Compound & Space group & System & lab value & Method & Remark & Result \\
\hline
AlPd$_{6}$Sr$_{2}$P & R$\bar{3}$m & - & - & DFT-r2SCAN & - & bulk modulus 94 GPa \\
AlZn$_{3}$Hf$_{3}$ & Imm2 & - & - & DFT-r2SCAN & - & plasma frequency 3.82 eV; rms Fermi velocity 4.20 ×10⁵ m/s; resistivity times mean free path 15.4 ×10⁻¹⁶ Ω m²; lowest plasma frequency 2.08 eV; highest plasma frequency 5.42 eV; resistivity times mean free path along best axis 8.70 ×10⁻¹⁶ Ω m² \\
Al$_{3}$CuIrRhHf$_{3}$ & P$\bar{6}$ & - & - & DFT-r2SCAN & - & interband ε2 (0.5 eV) 10; interband ε2 (0.75 eV) 20; interband ε2 (1 eV) 40; interband ε2 (1.25 eV) 45; interband ε2 (1.5 eV) 33; interband ε2 (2 eV) 23 \\
SrY2Mg9 & R-3m & - & - & DFT-r2SCAN & - & elastic constant (C11) 72.7 GPa; elastic constant (C12) 20.5 GPa; elastic constant (C13) 19.6 GPa; elastic constant (C33) 74.8 GPa; elastic constant (C44) 24.8 GPa; elastic constant (C14) 2.1 GPa \\
VMn2 & Fd-3m & - & - & MACE-MPA-0 (machine-learned potential) & - & bulk modulus 198 GPa \\
IrCr$_{2}$Cu$_{3}$O$_{6}$ & C2/m & - & - & DFT-r2SCAN & the magnetic order is undecided & largest atomic moment 2.44 μB; magnetisation 0.00 T; lead of parallel spins over the best other order 0.0 meV per magnetic atom \\
Ag$_{4}$Ba & Fmmm & - & - & DFT-r2SCAN & - & reflectance (450 nm) 66 %; reflectance (550 nm) 66 %; reflectance (633 nm) 58 %; reflectance (650 nm) 60 % \\
LaNiTeO6 & C2 & at 300 K & - & r2SCAN+U & - & cubic forces at classical thermal displacements percent of harmonic 14; four phonon percent of heat carrying phonons scattering 4; tunnelling percent of conductivity 3 \\
Mo$_{3}$VFeMgO$_{14}$ & P2$_{1}$ & - & - & r2SCAN+U & - & gap slope with pressure 7.3 meV/GPa; theoretical gap slope with log volume -0.39 eV; theoretical least direct gap slope with log volume -0.16 eV; log moment slope with log volume 0.03; hydrostatic bulk modulus 52.8 GPa \\
Ni$_{7}$CoB$_{4}$ & Amm2 & +2% uniaxial strain parallel to [001] & - & DFT-PBEsol & - & lattice constant a 6.912 Å; lattice constant b 4.174 Å; lattice constant c 7.102 Å; density 8.316 g/cm³; mean distance to the nearest neighbour 2.086 Å; shortest distance from Ni to its first shell of neighbours 2.101 Å \\
NbMnO$_{4}$ & C2/m & (001) surface plane, top layer O, then O and MnO & - & r2SCAN+U & - & moment within spheres of topmost atoms (Mn) 3.33 μB \\
Ba2CuOsO6 & I4/mmm & - & - & DFT-r2SCAN & - & mean field temperature 263 K; Curie Weiss temperature 262 K \\
C$_{8}$H$_{5}$LiO$_{4}$ & P2$_{1}$/c & - & - & r2SCAN+rVV10 & - & mean Bader basin volume (Li) 3.1 Å³; mean Bader basin volume (H) 4.9 Å³; mean Bader basin volume (C) 9.1 Å³; mean Bader basin volume (O) 16.4 Å³ \\
BaMn$_{2}$PBi & I4mm & - & - & DFT-HSE06 & not the ground state & density of states within about 0.2 eV of the Fermi level 0.308 states/eV per atom; spin polarisation near the Fermi level 5.61 %; largest spin moment on one atom 3.887 μB \\
MgHf2Pt2 & P4/mbm & (100) surface, ending in Mg over Pt & - & DFT-r2SCAN & - & work function 4.02 eV \\
Cm2O2(CO3) & Cmcm & - & - & DFT-r2SCAN & - & mean electron mass 1.50 electron masses \\
AlRbSe$_{2}$ & Fddd & T = 300 K & - & r2SCAN+rVV10 & - & frequency below which heat is carried (50%) 106 cm-1; frequency below which heat is carried (90%) 392 cm-1 \\
Sc(TeO3)F & Pnna & O on F's site, in the growth that favours it most & - & r2SCAN with HSE06 band edges & further charges may be stable & formation energy with Fermi level in mid gap 0.39 eV \\
IrTh$_{3}$H$_{4}$O$_{4}$ & Amm2 & - & - & DFT-r2SCAN & - & energy of formation -2.33 eV per atom \\
AlIrF$_{6}$ & R$\bar{3}$ & - & - & DFT-HSE06 & - & theoretical band gap 4.46 eV \\
CoMnO$_{4}$ & P2$_{1}$ & - & - & DFT (LDA) & doubtful & density of states within about 0.4 eV of the Fermi level 0.554 states/eV per atom; spin polarisation near the Fermi level 64.69 %; largest spin moment on one atom 2.501 μB \\
ZrIn$_{2}$MgN$_{4}$ & I$\bar{4}$2m & - & - & MACE-MPA-0 (machine-learned potential) & - & energy of formation -0.58 eV per atom \\
FeWB$_{2}$ & Amm2 & - & - & DFT-r2SCAN & - & volume 9.4 Å³ per atom \\
TaSiAs & P4/nmm & - & - & PBEsol + spin-orbit coupling & - & plasma energy (a) 2.0 eV; plasma energy (c) 2.4 eV \\
Sr3MgGeN4 & Pnna & - & - & DFT-r2SCAN & - & elastic constant (C11) 172 GPa; elastic constant (C12) 44.2 GPa; elastic constant (C13) 56.5 GPa; elastic constant (C22) 183 GPa; elastic constant (C23) 21.2 GPa; elastic constant (C33) 135 GPa \\
tongbaite (Cr$_{3}$C$_{2}$) & - & under 4.5 GPa pressure & Cr3C2 (Pnma) at ambient pressure: band gap 0 eV (metallic, no gap) & DFT-HSE06 & - & theoretical band gap 0.00 eV \\
Zn$_{3}$Cd$_{3}$SeTe$_{5}$ & P3m1 & - & - & DFT-PBEsol & - & energy of formation -0.39 eV per atom \\
SnHf$_{2}$S$_{5}$Se & P3m1 & - & - & r2SCAN+D3(BJ) & without LO-TO splitting & top optical phonon 359 cm⁻¹ \\
AlSc$_{2}$CSn & P4/mmm & - & - & DFT-PBEsol & - & energy of formation -0.60 eV per atom \\
Pt5Ga3 & Pbam & -1% uniaxial strain along [001] & - & DFT-PBEsol & - & density of states within about 0.4 eV of the Fermi level 0.295 states/eV per atom; energy relative to the unstrained cell 0.583 meV/atom; uniaxial stress, positive in tension -1.305 GPa \\
L11 AgPd & R$\bar{3}$m & - & - & DFT-r2SCAN & - & absorption of a small sphere in water (400 to 700 nm) 21 μm²/μm³; absorption of a small sphere in water (700 to 1350 nm) 5.6 μm²/μm³ \\
HgCdTe$_{2}$ & Pmn2$_{1}$ & - & - & SCAN+rVV10 & - & volume 36.0 Å³ per atom \\